AuIn₅S₈ in F4̄3m, electrons in the conduction band; r2SCAN with spin–orbit coupling (remark: The undoped crystal's own electrons and holes change the coefficient by 10 μV/K or more up to 10¹⁸ per cm³ at 300 K, up to 10¹⁹ at 600 K and up to 10¹⁹ at 900 K, and the second set's often at heavier doping and lower temperature too. Those values hang on the gap, and on giving electrons and holes the same relaxation time. r2SCAN usually makes a gap too narrow. HSE06 gives these bands a gap of 0.56 eV); maximum S²σ/τ at 300 K 1.1 ×10¹⁰ W/(m K² s); maximum S²σ/τ at 600 K 3.1 ×10¹⁰ W/(m K² s); maximum S²σ/τ at 900 K 5.6 ×10¹⁰ W/(m K² s)
V₂WO₈ in Cm, mobile holes (h⁺); r2SCAN with spin–orbit coupling; maximum S²σ/τ at 300 K 11 ×10¹⁰ W/(m K² s); maximum S²σ/τ at 600 K 28 ×10¹⁰ W/(m K² s); maximum S²σ/τ at 900 K 42 ×10¹⁰ W/(m K² s)
TbS₂ in P2₁/c, electrons in the conduction band; r2SCAN with spin–orbit coupling (remark: The undoped crystal's own electrons and holes change the coefficient by 10 μV/K or more up to 10¹⁸ per cm³ at 600 K and up to 10¹⁹ at 900 K, and the second set's often at heavier doping and lower temperature too. Those values hang on the gap, and on giving electrons and holes the same relaxation time. r2SCAN usually makes a gap too narrow. In the DFT code and without spin-orbit coupling, HSE06 gives these bands a gap of 1.06 eV); maximum S²σ/τ at 300 K 2.7 ×10¹⁰ W/(m K² s); maximum S²σ/τ at 600 K 7.3 ×10¹⁰ W/(m K² s); maximum S²σ/τ at 900 K 13 ×10¹⁰ W/(m K² s)
Ba₄Au₂AsP in P2/m, mobile holes (h⁺); r2SCAN with spin–orbit coupling (remark: The undoped crystal's own electrons and holes change the coefficient by 10 μV/K or more up to 10¹⁹ per cm³ at 600 K and up to 10²⁰ at 900 K, and the second set's often at heavier doping and lower temperature too. Those values, of which some even have their sign reversed, hang on the gap, and on giving electrons and holes the same relaxation time. r2SCAN usually makes a gap too narrow. HSE06 gives these bands a gap of 0.93 eV); maximum S²σ/τ at 300 K 9.8 ×10¹⁰ W/(m K² s); maximum S²σ/τ at 600 K 16 ×10¹⁰ W/(m K² s); maximum S²σ/τ at 900 K 20 ×10¹⁰ W/(m K² s)
BaSe2O5 in P21/c, electrons; r2SCAN with spin–orbit coupling; maximum S²σ/τ at 300 K 13 ×10¹⁰ W/(m K² s); maximum S²σ/τ at 600 K 23 ×10¹⁰ W/(m K² s); maximum S²σ/τ at 900 K 29 ×10¹⁰ W/(m K² s)
CaO₂ in Pna2₁, electrons in the conduction band; r2SCAN with spin–orbit coupling; maximum S²σ/τ at 300 K 32 ×10¹⁰ W/(m K² s); maximum S²σ/τ at 600 K 47 ×10¹⁰ W/(m K² s); maximum S²σ/τ at 900 K 51 ×10¹⁰ W/(m K² s)
pyrite-type MgTe₂, mobile holes (h⁺); HSE06 with spin–orbit coupling; maximum S²σ/τ at 300 K 21 ×10¹⁰ W/(m K² s); maximum S²σ/τ at 600 K 43 ×10¹⁰ W/(m K² s); maximum S²σ/τ at 900 K 58 ×10¹⁰ W/(m K² s)
CsDyS₂ in R3̄m, electrons in the conduction band; DFT-HSE06; maximum S²σ/τ at 300 K 11 ×10¹⁰ W/(m K² s); maximum S²σ/τ at 600 K 30 ×10¹⁰ W/(m K² s); maximum S²σ/τ at 900 K 55 ×10¹⁰ W/(m K² s)
CuAlSnSe₄ in I4̄, mobile holes (h⁺); HSE06 with spin–orbit coupling; maximum PF/τ at 300 K with a Seebeck coefficient of at least 100 μV/K in magnitude 9.5 ×10¹⁰ W/(m K² s)
Ag3(SO4)F in P-43m, holes; HSE06 with spin–orbit coupling; maximum S²σ/τ at 300 K 13 ×10¹⁰ W/(m K² s); maximum S²σ/τ at 600 K 37 ×10¹⁰ W/(m K² s); maximum S²σ/τ at 900 K 56 ×10¹⁰ W/(m K² s)
Al5O3N3 in Pmm2, electrons; r2SCAN with spin–orbit coupling; maximum S²σ/τ at 300 K 5.6 ×10¹⁰ W/(m K² s); maximum S²σ/τ at 600 K 18 ×10¹⁰ W/(m K² s); maximum S²σ/τ at 900 K 36 ×10¹⁰ W/(m K² s)
BaMg₂Ti₂O₇ in Imm2, electrons in the conduction band; r2SCAN with spin–orbit coupling; maximum S²σ/τ at 300 K 15 ×10¹⁰ W/(m K² s); maximum S²σ/τ at 600 K 27 ×10¹⁰ W/(m K² s); maximum S²σ/τ at 900 K 36 ×10¹⁰ W/(m K² s)
La2SiO4Se in Pbcm, holes; HSE06 with spin–orbit coupling; maximum S²σ/τ at 300 K 22 ×10¹⁰ W/(m K² s); maximum S²σ/τ at 600 K 38 ×10¹⁰ W/(m K² s); maximum S²σ/τ at 900 K 48 ×10¹⁰ W/(m K² s)
HfSe3 in P21/m, electrons; HSE06 with spin–orbit coupling; maximum PF/τ at 600 K with a Seebeck coefficient of at least 100 μV/K in magnitude 56 ×10¹⁰ W/(m K² s)
Ga2GeO4 in Ama2, holes; r2SCAN with spin–orbit coupling; maximum S²σ/τ at 300 K 14 ×10¹⁰ W/(m K² s); maximum S²σ/τ at 600 K 18 ×10¹⁰ W/(m K² s); maximum S²σ/τ at 900 K 20 ×10¹⁰ W/(m K² s)
antiperovskite Ba₃SnO, electrons in the conduction band; HSE06 with spin–orbit coupling; maximum PF/τ at 600 K with a Seebeck coefficient of at least 100 μV/K in magnitude 9.6 ×10¹⁰ W/(m K² s); maximum PF/τ at 900 K with a Seebeck coefficient of at least 100 μV/K in magnitude 25 ×10¹⁰ W/(m K² s)
hydroxylborite (Mg₃(BO₃)(OH)₃), mobile holes (h⁺); HSE06 with spin–orbit coupling (remark: The holes are so heavy that they may hop rather than move in bands, which the calculation assumes); maximum S²σ/τ at 300 K 7.3 ×10¹⁰ W/(m K² s); maximum S²σ/τ at 600 K 8.9 ×10¹⁰ W/(m K² s); maximum S²σ/τ at 900 K 9.5 ×10¹⁰ W/(m K² s)
Al₂SnS₄ in Cccm, electrons in the conduction band; HSE06 with spin–orbit coupling; maximum PF/τ at 300 K with a Seebeck coefficient of at least 100 μV/K in magnitude 5.0 ×10¹⁰ W/(m K² s)
Zr₃Pd₄Bi₂Sb₂ in I4̄2m, electrons in the conduction band; HSE06 with spin–orbit coupling; maximum S²σ/τ at 300 K 12 ×10¹⁰ W/(m K² s); maximum S²σ/τ at 600 K 36 ×10¹⁰ W/(m K² s); maximum S²σ/τ at 900 K 61 ×10¹⁰ W/(m K² s)
Sr2ZnS3 in Pnma, electrons; HSE06 with spin–orbit coupling; maximum PF/τ at 900 K with a Seebeck coefficient of at least 100 μV/K in magnitude 19 ×10¹⁰ W/(m K² s)
CuAuSe₄ in P2₁/m, electrons in the conduction band; r2SCAN with spin–orbit coupling (remark: The undoped crystal's own electrons and holes change the coefficient by 10 μV/K or more up to 10¹⁸ per cm³ at 300 K, up to 10¹⁹ at 600 K and up to 10²⁰ at 900 K, and the second set's often at heavier doping and lower temperature too. Those values hang on the gap, and on giving electrons and holes the same relaxation time. r2SCAN usually makes a gap too narrow. HSE06 gives these bands a gap of 0.52 eV); maximum S²σ/τ at 900 K 25 ×10¹⁰ W/(m K² s)
As₂Se₃ in P3̄m1, electrons in the conduction band; HSE06 with spin–orbit coupling; maximum S²σ/τ at 300 K 13 ×10¹⁰ W/(m K² s)
BaSrCu₂Se₂F₂ in P4mm, mobile holes (h⁺); r2SCAN with spin–orbit coupling; maximum S²σ/τ at 300 K 11 ×10¹⁰ W/(m K² s); maximum S²σ/τ at 600 K 25 ×10¹⁰ W/(m K² s); maximum S²σ/τ at 900 K 35 ×10¹⁰ W/(m K² s)
SrTiGe2O7 in C2, electrons; HSE06 with spin–orbit coupling (remark: The electrons are so heavy that they may hop rather than move in bands, which the calculation assumes); maximum S²σ/τ at 300 K 11 ×10¹⁰ W/(m K² s); maximum S²σ/τ at 600 K 8.8 ×10¹⁰ W/(m K² s); maximum S²σ/τ at 900 K 7.2 ×10¹⁰ W/(m K² s)
cubic Na₃PSe₄, mobile holes (h⁺); r2SCAN with spin–orbit coupling; maximum S²σ/τ at 300 K 7.4 ×10¹⁰ W/(m K² s); maximum S²σ/τ at 600 K 23 ×10¹⁰ W/(m K² s); maximum S²σ/τ at 900 K 42 ×10¹⁰ W/(m K² s)
PtSnSe₄ in P2/m, mobile holes (h⁺); r2SCAN with spin–orbit coupling (remark: The undoped crystal's own electrons and holes change the coefficient by 10 μV/K or more up to 10¹⁸ per cm³ at 600 K and up to 10¹⁹ at 900 K, and the second set's often at heavier doping and lower temperature too. Those values hang on the gap, and on giving electrons and holes the same relaxation time. r2SCAN usually makes a gap too narrow. HSE06 gives these bands a gap of 0.86 eV); maximum S²σ/τ at 300 K 5.0 ×10¹⁰ W/(m K² s); maximum S²σ/τ at 600 K 13 ×10¹⁰ W/(m K² s); maximum S²σ/τ at 900 K 22 ×10¹⁰ W/(m K² s)
KPd₂O₃ in R3̄m, mobile holes (h⁺); r2SCAN with spin–orbit coupling (remark: The undoped crystal's own electrons and holes change the coefficient by 10 μV/K or more up to 10¹⁹ per cm³ at 600 K and up to 10²⁰ at 900 K, and the second set's often at heavier doping and lower temperature too. Those values hang on the gap, and on giving electrons and holes the same relaxation time. r2SCAN usually makes a gap too narrow. HSE06 gives these bands a gap of 1.71 eV); maximum S²σ/τ at 300 K 6.5 ×10¹⁰ W/(m K² s); maximum S²σ/τ at 600 K 14 ×10¹⁰ W/(m K² s); maximum S²σ/τ at 900 K 24 ×10¹⁰ W/(m K² s)
CrGa₄ in Im3̄m, mobile holes (h⁺); r2SCAN with spin–orbit coupling (remark: The undoped crystal's own electrons and holes change the coefficient by 10 μV/K or more up to 10²¹ per cm³ at 300 K, up to 10²¹ at 600 K and up to 10²¹ at 900 K, and the second set's often at heavier doping and lower temperature too. Those values hang on the overlap, and on giving electrons and holes the same relaxation time. HSE06 gives these bands no gap); maximum S²σ/τ at 300 K 7.4 ×10¹⁰ W/(m K² s); maximum S²σ/τ at 600 K 28 ×10¹⁰ W/(m K² s); maximum S²σ/τ at 900 K 47 ×10¹⁰ W/(m K² s)
CaBi₂O₄ in Imma, mobile holes (h⁺); HSE06 with spin–orbit coupling; maximum S²σ/τ at 300 K 10 ×10¹⁰ W/(m K² s); maximum S²σ/τ at 600 K 21 ×10¹⁰ W/(m K² s); maximum S²σ/τ at 900 K 28 ×10¹⁰ W/(m K² s)
Ag₂ZnSiTe₄ in I4̄2m, electrons in the conduction band; r2SCAN with spin–orbit coupling (remark: The undoped crystal's own electrons and holes change the coefficient by 10 μV/K or more up to 10¹⁸ per cm³ at 600 K and up to 10¹⁹ at 900 K, and the second set's often at heavier doping and lower temperature too. Those values hang on the gap, and on giving electrons and holes the same relaxation time. r2SCAN usually makes a gap too narrow. HSE06 gives these bands a gap of 0.75 eV); maximum S²σ/τ at 300 K 4.5 ×10¹⁰ W/(m K² s); maximum S²σ/τ at 600 K 17 ×10¹⁰ W/(m K² s); maximum S²σ/τ at 900 K 32 ×10¹⁰ W/(m K² s)
BaSn3Te4 in Cmmm, electrons; HSE06 with spin–orbit coupling; maximum S²σ/τ at 300 K 12 ×10¹⁰ W/(m K² s); maximum S²σ/τ at 600 K 44 ×10¹⁰ W/(m K² s); maximum S²σ/τ at 900 K 90 ×10¹⁰ W/(m K² s)
scheelite HfGeO₄, electrons in the conduction band; HSE06 with spin–orbit coupling; maximum S²σ/τ at 300 K 18 ×10¹⁰ W/(m K² s); maximum S²σ/τ at 600 K 47 ×10¹⁰ W/(m K² s); maximum S²σ/τ at 900 K 68 ×10¹⁰ W/(m K² s)